First-principles data

Heusler TiCo2Al (space group Fm-3m), W substituting for Ti, 12.5% W | MS-PBEl | density of states N(E) averaged over approximately EF ± 0.4 eV: 0.333 states/eV per atom | spin polarization near EF: 95.78 % | total spin magnetic moment of the cell: 10 Bohr magnetons | maximum local spin moment: 0.909 Bohr magnetons
Ag2Cu4AsPS8 (space group Pm) | HSEsol (remark: doubtful: it includes the strain energy of another functional's geometry) | ΔE_mix vs. Pmn21 AgCu2PS4 and Pmn21 AgCu2AsS4: 1.130 meV per atom
lanthanum gold selenide (LaAuSe2) (space group Pbcm), (1 1 0) surface plane, terminated by Se over La | r2SCAN+rVV10 | outward relaxation of surface Se atoms relative to the slab center: 0.05 Å
lithium strontium hafnium chloride (Li2SrHfCl8) (space group P-1) | r2SCAN+rVV10 | E_hull: 65 meV per atom | cohesive energy Ec: 4.17 eV atom⁻¹ | mass density: 3.03 g/cm3 | ΔEf with SOC: -2.303 eV atom⁻¹